Calculated properties

PdTe2 [P-3m1] | AM05 | volume of the conventional unit cell: 72.95 Å³ | number of atoms in the cell: 3
MoV2S4Se2 [P-3m1] | r2SCAN+rVV10 (remark: doubtful) | unit-cell volume (Z = 1): 167.9 Å³
GeSi$_{3}$ [P3m1, no. 156] | PBEsol | cell volume V: 82.47 Å³ | number of formula units Z: 1
gamma-LiBO$_{2}$ | r²SCAN | volume of the unit cell (16 atoms): 114.2 Å³ | volume per atom: 7.140 Å³